Q: What does r²SCAN give for CrAl5 [R-3c]?
A: The L* value is 84, the redness (a*) is 0.00, the b* value is -1 and the C* value in CIELAB color space is 1.

Task: estimate the r²SCAN+rVV10 result for C6H12N2S4 [C2/m].
Answer: energy separation between the two highest valence bands 0.81 eV

Task: estimate the r²SCAN + SOC result for holes in brenkite (Ca2(CO3)F2) (remark: The holes are so heavy that they may hop rather than move in bands, which the calculation assumes).
Answer: Seebeck coefficient (1e+18 cm⁻³ doping, 300 K) 847 μV/K, Seebeck coefficient (1e+19 cm⁻³ doping, 300 K) 649 μV/K, Seebeck coefficient (1e+20 cm⁻³ doping, 300 K) 450 μV/K and Seebeck coefficient (1e+21 cm⁻³ doping, 300 K) 251 μV/K

Q: What does LDA give for blue gold (AuIn2)?
A: The lattice parameter along the a axis is 6.466 Å.
As measured, it has a = 6.515 Å (fluorite type).

Task: estimate the r²SCAN+rVV10 result for CrPSe3S [C2/m].
Answer: Cr 3d orbital occupancy per atom 4.7, DOS-weighted average of E − E_VBM over occupied Cr 3d states -2.26 eV, P 3p orbital occupancy per atom 2.9, Se 4p orbital occupancy per atom 4.4, DOS-weighted average of E − E_VBM over occupied Se 4p states -2.88 eV and S 3p orbital occupancy per atom 4.6

Q: What does r²SCAN+rVV10 give for amorphous Zn56Ge30Sn14 oxide (remark: a learned potential made the glass; this method failed its lab check; its conductivities tend to be low)?
A: The vibrational thermal conductivity at 600 K in the Allen–Feldman model is 0.835 W m-1 K-1.

Q: What does r²SCAN+D3(BJ) give for Zr2TiSSe5 [Cm] (remark: without LO-TO splitting)?
A: The highest phonon wavenumber at q = 0 (without LO–TO splitting) is 317 1/cm.

Q: What does r²SCAN give for a PtSi/Si(110) Schottky contact, with interfacial Hf?
A: The areal energy density of the interface is 0.39 J/m2.